Simulation summary

[HSE06] Ba2Al2S5 (C2/c), (110) surface, ending in S over Ba, from the bulk band edges: surface electron affinity (EA) = 1.73 eV
[HSE06] HfVO₄ (hafnium vanadium oxide) (C2/m), (110)-oriented surface, outermost layer O, subsurface O and V, from the bulk band edges: surface electron affinity (EA) = 3.84 eV
[HSE06] Sr6Se5S (C2/m), (010) surface, ending in Sr2Se2 over Sr2SeS, from the bulk band edges: surface electron affinity (EA) = 2.16 eV
[r2SCAN+rVV10] BaSb2F12 (P-1), (001) surface, ending in F over F and F, from the bulk band edges: surface electron affinity (EA) = 5.41 eV
[HSE06] Gd₂OSe₂ (Pnma), (101)-oriented surface, outermost layer Se (out of GdSe₂), subsurface GdSe (out of GdSe₂) and GdSe, from the bulk band edges: surface electron affinity (EA) = 3.86 eV
[r2SCAN] Sr₃Fe₂O₈ (strontium iron oxide) (C2/m), (110)-oriented surface, outermost layer a half layer of Sr, subsurface Sr and O, from the bulk band edges: surface electron affinity (EA) = 3.13 eV
[HSE06] CrWF₆ (chromium tungsten fluoride) (R3̄), (011̄2)-oriented surface, outermost layer F, subsurface 2 F, from the bulk band edges: surface electron affinity (EA) = 3.59 eV
[r2SCAN] CaInAlS₄ (calcium indium aluminum sulfide) (Cmcm), (110)-oriented surface, outermost layer InAl, subsurface S, from the bulk band edges: surface electron affinity (EA) = 4.52 eV
[r2SCAN] BaRuO4F (P-1), (021) surface, ending in O over O, O, O and BaRuF, from the bulk band edges: surface electron affinity (EA) = 5.40 eV
[r2SCAN+rVV10] VTe₄ (vanadium telluride) (P4/mcc), (100)-oriented surface, outermost layer Te, subsurface Te and V, from the bulk band edges: surface electron affinity (EA) = 4.48 eV
[HSE06] Ba₃Nb₆Si₄O₂₆ (P6̄2m), (0001)-oriented surface, outermost layer Ba₃O₃, subsurface 6 O, from the bulk band edges: surface electron affinity (EA) = 0.46 eV
[r2SCAN] RbSbO₂ (C2/c), (001)-oriented surface, 4.7 Å film: surface electron affinity (EA) = 1.77 eV
[r2SCAN] MgAc₂O₄ (magnesium actinium oxide) (I4/mmm), (100)-oriented surface, 5.9 Å film: surface electron affinity (EA) = 1.69 eV
[HSE06] Mn₅O₈ (manganese oxide) (C2/m), (100)-oriented surface, outermost layer Mn, subsurface 4 O, from the bulk band edges: surface electron affinity (EA) = 2.82 eV
[r2SCAN] TaNiGa intermetallic (F4̄3m), (100)-oriented surface, outermost layer TaGa, subsurface Ni, from the bulk band edges: surface electron affinity (EA) = 4.20 eV
[r2SCAN] CaMg₂F₆ (calcium magnesium fluoride) (C2/m), (201̄)-oriented surface, outermost layer F, subsurface Mg, from the bulk band edges: surface electron affinity (EA) = 1.21 eV